{"compound": "(AsₓNi₁₋ₓ)₂Se₃ (x = 0.75)", "space_group": "P2₁/c", "system": "configurationally random alloy", "method": "r²SCAN+rVV10", "remark": "The cell didn't keep the structure that is given, since its atoms moved up to 0.9 Å from their sites, so its values are those of a distorted form", "mean magnitude of ms(Ni) inside atomic spheres [μB]": 0.43}
{"compound": "YTi0.5Mn0.5O3", "space_group": "Pnma", "system": "random alloy", "method": "r²SCAN+U", "mean magnitude of ms(Mn) inside atomic spheres [μB]": 4.10, "mean magnitude of ms(Ti) inside atomic spheres [μB]": 0.07}